First-principles data

formula, symmetry, functional, remark, result
C₄H₁₃NO₆P₂Zn, "P-1, No. 2", r2SCAN+rVV10, -, cell volume (Z = 2) 482.8 Å³
Hg2ZnSe3, Cm, DFT (PBEsol), -, volume of the conventional unit cell 319.0 Å³; number of atoms in the cell 12
BiIn₆SbTe₄, "C2/m, No. 12", HSEsol, -, unit-cell volume 685.1 Å³; number of formula units Z 2
PdAgCo₈, "C2/m, No. 12", hybrid DFT (HSE06), doubtful: the cell isn't fully relaxed, cell volume 261.3 Å³; number of atoms in the cell 20; volume per atom 13.06 Å³
Pd₂CaAs₂P₂, "Immm, No. 71", rev-vdW-DF2, -, unit cell volume (Z = 2) 299.3 Å³
C₁₆H₂₈N₂S₂Zn, "C2, No. 5", DFT (LDA), -, conventional cell volume (Z = 4) 1679 Å³
SnPd₂Po, "P-6m2, No. 187", DFT (PBE), -, cell volume (Z = 1) 90.00 Å³
Ti2SeTe3, P21/m, r2SCAN+D3(BJ), -, cell volume (12 atoms) 315.9 Å³; volume per atom 26.33 Å³
BiZn, "Pbca, No. 61", DFT (LDA), -, unit cell volume (16 atoms) 408.5 Å³; volume per atom 25.53 Å³
Al₂Sc, "P6/mmm, No. 191", revTPSS, -, conventional cell volume 54.22 Å³; number of atoms in the cell 3; volume per atom 18.07 Å³
wurtzite aluminium antimonide, -, WC, -, cell volume V 116.3 Å³; number of atoms in the cell 4
Pb₃SrF₈, "I4/mmm, No. 139", PBE0, -, unit cell volume 413.5 Å³; number of atoms in the cell 24
PdSrO₃, "P6₃mc, No. 186", hybrid DFT (HSE06), -, cell volume (10 atoms) 140.4 Å³; volume per atom 14.04 Å³
Mg2FeH5, I4/mmm, DFT (r2SCAN), -, volume of the unit cell (Z = 4) 249.3 Å³; volume per atom 7.790 Å³
Mg3ZnO4, Pm-3m, DFT (PBE), -, unit cell volume 79.51 Å³; number of formula units Z 1
Ta₂As, "P4/nmm, No. 129", r2SCAN+rVV10, -, cell volume V 105.0 Å³; number of formula units Z 2
KTi3O6, P21/m, DFT (PBEsol), -, cell volume 236.8 Å³; number of formula units Z 2; volume per atom 11.84 Å³
Ni₅Pt₄Fe₄, "I4/m, No. 87", DFT (r2SCAN), -, cell volume (26 atoms) 330.0 Å³; volume per atom 12.69 Å³
Mg4HfTe6, P-31m, r2SCAN+rVV10, -, unit cell volume (11 atoms) 301.8 Å³
Cd₃Se₂Te, "I-4m2, No. 119", revPBE0, -, unit cell volume 379.4 Å³; number of atoms in the cell 12
Hg₂Mg₂S₃Te, "R3m, No. 160", DFT (r2SCAN), -, volume of the conventional unit cell (hexagonal axes) 645.7 Å³; number of formula units Z 3; volume per atom 26.91 Å³
DyPt2Si2, P4/nmm, DFT (r2SCAN), -, unit cell volume (Z = 2) 170.7 Å³
Ga8As7Sb, I-42m, GFN1-xTB (tight binding), -, volume of the conventional unit cell 790.2 Å³; number of atoms in the cell 32; volume per atom 24.69 Å³
SrZnTeO5, C2/c, PET-OMat-S (machine-learned potential), -, unit cell volume (Z = 4) 454.8 Å³